First-principles data

When orthorhombic iridium monosilicide is calculated with r2SCAN meta-GGA, the cell volume is 112.9 Å³, the number of formula units Z is 4 and the volume per atom is 14.11 Å³.